{"compound": "Tl2HSBr", "space_group": "P21/m", "method": "MACE-MPA-0 (machine-learned potential)", "volume of the conventional unit cell (10 atoms) [Å³]": 293.5}
{"compound": "BaLaAgS3", "space_group": "C2/m", "method": "r²SCAN+rVV10", "volume of the conventional unit cell [Å³]": 630.5, "number of formula units Z": 4, "volume per atom [Å³]": 26.27}
{"compound": "Na18Ca2Mg20RhBi19", "space_group": "P4", "method": "r²SCAN+rVV10", "volume of the conventional unit cell [Å³]": 1686, "number of formula units Z": 1, "volume per atom [Å³]": 28.10}
{"compound": "In3GaN4", "space_group": "R3m", "method": "PET-OMat-S (machine-learned potential)", "volume of the conventional unit cell (hexagonal axes) [Å³]": 360.4, "number of atoms in the cell": 24}
{"compound": "Au4AgIn", "space_group": "C2/m", "method": "r²SCAN", "volume of the conventional unit cell (12 atoms) [Å³]": 216.8}
{"compound": "Ti4Al2CO", "space_group": "P-3m1", "method": "r²SCAN", "volume of the conventional unit cell (Z = 1) [Å³]": 107.0, "volume per atom [Å³]": 13.37}
{"compound": "Ti2Ta2C3", "space_group": "P-1", "method": "HSE06", "volume of the conventional unit cell [Å³]": 83.28, "number of atoms in the cell": 7}
{"compound": "RbTaOI2Br2", "space_group": "C2", "method": "HSE06+D3(BJ)", "volume of the conventional unit cell (Z = 2) [Å³]": 414.1}
{"compound": "Tl2CuInCl6", "space_group": "P-3m1", "method": "MACE-MPA-0 (machine-learned potential)", "volume of the conventional unit cell (Z = 1) [Å³]": 290.2}
{"compound": "ZnThN2", "space_group": "Pmmn", "method": "rVV10+SOC", "volume of the conventional unit cell [Å³]": 127.3, "number of formula units Z": 2}
{"compound": "KTiOF3", "space_group": "R3", "method": "HSE06", "volume of the conventional unit cell (hexagonal axes) [Å³]": 376.6, "number of atoms in the cell": 18, "volume per atom [Å³]": 20.92}
{"compound": "PbMg2SSe2", "space_group": "P-3m1", "method": "PBEsol", "volume of the conventional unit cell [Å³]": 131.5, "number of formula units Z": 1}